Computed values

Within MACE-MPA-0 (a learned potential that was trained on PBE), at its own relaxed structure and not DFT's, orthorhombic CoB (#62) is found to have a unit cell volume of 62.08 Å³ and a number of atoms in the cell of 8. Within PBE+U, orthorhombic LaMnGe$_{2}$O$_{7}$ (#67) is found to have a unit cell volume (Z = 4) of 553.5 Å³.